First-principles data

## Ca<sub>3</sub>Mg<sub>2</sub>Al<sub>4</sub>Si<sub>4</sub>P<sub>2</sub> (C2/m)
revTPSS results
volume of the unit cell: 635.4 Å³
number of formula units Z: 2